Calculated properties

Q: What does DFT (PBE) give for CuCd$_{2}$GaSe$_{4}$ [Cm]?
A: The cell volume V (Z = 2) is 418.6 Å³ and the volume per atom is 26.16 Å³.

Q: What does r2SCAN meta-GGA give for Ca$_{4}$Ag$_{2}$Ga [R-3m]?
A: The cell volume V (hexagonal axes, Z = 3) is 588.0 Å³ and the volume per atom is 28.00 Å³.